r2SCAN+rVV10 gives Sr<sub>2</sub>NBr(0001) grown on CdTe(110) a work of separation of 0.32 J/m^2, a shortest nearest-neighbour distance across the interface of 2.81 Å and a dipole potential step across the interface of 0.27 eV.
r2SCAN+rVV10 predicts that SiGe(110) grown on trigonal Si<sub>3</sub>N<sub>4</sub>(10-10) has a work of separation of 2.53 J/m^2, a shortest nearest-neighbour distance across the interface of 1.73 Å and a dipole potential step across the interface of 0.72 eV.
r2SCAN+rVV10 predicts that Mg(0001) on top of VB(101) has a work of separation of 2.30 J/m^2, a W<sub>ad</sub> (capped at 2γ_metal) of 1.33 J/m^2, a contact angle θ of 0 deg and an interface spacing of 1.84 Å.
r2SCAN+rVV10 predicts that ZnSiO<sub>3</sub>(110) grown on cubic HfO<sub>2</sub>(111) has a work of separation of 1.35 J/m^2, a shortest nearest-neighbour distance across the interface of 1.90 Å and a dipole potential step across the interface of 0.23 eV.
r2SCAN+rVV10 predicts that Nb<sub>3</sub>Si<sub>2</sub>(110) grown on BaSe(100) (remark: this method failed a lab check: work of separation) has a work of separation of 1.20 J/m^2.
r2SCAN+rVV10 predicts that TaB(010) grown on KAlF<sub>4</sub>(001) (remark: this method failed a lab check: work of separation) has a work of separation of 0.19 J/m^2.
r2SCAN+rVV10 predicts that Al<sub>4</sub>C<sub>3</sub>(0001) grown on ZrSiO<sub>4</sub>(100) has a work of separation of 1.02 J/m^2, a shortest nearest-neighbour distance across the interface of 1.88 Å and a dipole potential step across the interface of 0.22 eV.
r2SCAN+rVV10 gives Fm-3m LiCl(100) on F-43m GaP(110), fit 2 a work of separation of 0.203 J/m^2, a shortest nearest-neighbour distance across the interface of 2.42 Å and a dipole potential step across the interface of -0.826 eV.
r2SCAN+rVV10 predicts that LaS(100) grown on YGe<sub>3</sub>(001) has a work of separation of 1.45 J/m^2, a shortest nearest-neighbour distance across the interface of 2.96 Å and a contact potential difference Φ(LaS) − Φ(YGe<sub>3</sub>) of -2.07 eV.
r2SCAN+rVV10 gives HoAs(100) grown on Ba<sub>2</sub>ZnN<sub>2</sub>(001) (remark: this method failed a lab check: work of separation) a work of separation of 1.53 J/m^2.
r2SCAN+rVV10 gives Fd-3m C(100) on F-43m GaAs(100) a work of separation of 2.93 J/m^2 and a shortest nearest-neighbour distance across the interface of 2.01 Å.
r2SCAN+rVV10 gives TmTl(111) grown on Ru(0001) a work of separation of 3.13 J/m^2, a shortest nearest-neighbour distance across the interface of 2.67 Å and a contact potential difference Φ(TmTl) − Φ(Ru) of -2.01 eV.
r2SCAN+rVV10 gives Cd(0001) on top of baddeleyite-structured ZrO<sub>2</sub>(−111) (remark: this method failed a lab check: a work of adhesion's change between two substrates) a work of separation of 0.55 J/m^2, a W<sub>ad</sub> (capped at 2γ_metal) of 0.55 J/m^2 and a contact angle θ of 78 deg.
r2SCAN+rVV10 predicts that LaCu<sub>2</sub>(10-11) grown on In(101) has a work of separation of 1.90 J/m^2, a shortest nearest-neighbour distance across the interface of 2.59 Å and a contact potential difference Φ(LaCu<sub>2</sub>) − Φ(In) of -0.90 eV.
r2SCAN+rVV10 predicts that Co<sub>2</sub>MnGa(110) grown on YScO<sub>3</sub>(001) (remark: this method failed a lab check: work of separation) has a work of separation of 1.85 J/m^2.
r2SCAN+rVV10 gives GaAs(110) grown on ZnCN<sub>2</sub>(110) a work of separation of 0.474 J/m^2, a shortest nearest-neighbour distance across the interface of 2.05 Å and a dipole potential step across the interface of -0.271 eV.